DFT results

Dy2Be2GeO7 (P-421m) was studied in r2SCAN, where its isochoric specific heat at 298 K equals 0.386 J/(g K).

PbFCl-type lanthanum sulfofluoride was studied in r2SCAN, where its isochoric specific heat at 298 K equals 0.362 J/(g K).

Within r2SCAN+rVV10, Ba8Te4Se3S (R-3m, no. 166) is found to have an isochoric specific heat at 298 K of 0.209 J/(g K).

CuLuS2 (P3m1, no. 156) was studied in r2SCAN, where its isochoric specific heat at 298 K equals 0.304 J/(g K).

Within r2SCAN+U+rVV10, K2Ni(CO3)2·4H2O (P2_1/c, no. 14) is found to have an isochoric specific heat at 298 K of 0.904 J/(g K).

Within r2SCAN+rVV10, LiRbSe (P4/nmm, no. 129) is found to have an isochoric specific heat at 298 K of 0.408 J/(g K).

Within r2SCAN+U, lithiophilite (lithium manganese(II) phosphate) is found to have an isochoric specific heat at 298 K of 0.768 J/(g K).

Within r2SCAN, LaHfSbO6 (P312) is found to have an isochoric specific heat at 298 K of 0.323 J/(g K).